Calculated properties

| crystal | symmetry | theory | remark | result |
|---|---|---|---|---|
| cubic Ni-I boracite (Ni3B7O13I) | - | r²SCAN+U | - | elastic constant C11 342 GPa; elastic constant C12 86.1 GPa; elastic constant C44 84.5 GPa |
| NH5VSe2O7 | #11 | r²SCAN+U | - | elastic constant C46 -9.9 GPa |
| Pd3Se2 | C2/c | DFT (r2SCAN) | elastically unstable | elastic constant C11 127 GPa; elastic constant C12 92.0 GPa; elastic constant C13 111 GPa; elastic constant C22 165 GPa; elastic constant C23 87.4 GPa; elastic constant C33 143 GPa |
| Zn2SnO4 | #65 | DFT (r2SCAN) | - | elastic constant C44 79.1 GPa; elastic constant C55 22.7 GPa; elastic constant C66 53.1 GPa |
| LaAuSn2 | #11 | DFT (r2SCAN) | - | elastic constant C44 33.6 GPa; elastic constant C55 41.6 GPa; elastic constant C66 35.4 GPa; elastic constant C15 -9.4 GPa; elastic constant C25 13.1 GPa; elastic constant C35 -28.6 GPa |
| Na2HfSi2O7 | #2 | DFT (r2SCAN) | - | elastic constant C11 168 GPa; elastic constant C12 52.5 GPa; elastic constant C13 25.4 GPa; elastic constant C22 134 GPa; elastic constant C23 38.0 GPa; elastic constant C33 166 GPa |
| NiPt6Zn5 | Immm | DFT (r2SCAN) | - | elastic constant C11 280 GPa; elastic constant C12 170 GPa; elastic constant C13 156 GPa; elastic constant C22 233 GPa; elastic constant C23 175 GPa; elastic constant C33 277 GPa |
| CsIn(HPO4)2 | #2 | DFT (r2SCAN) | - | elastic constant C45 -2.3 GPa; elastic constant C46 1.5 GPa; elastic constant C56 4.9 GPa |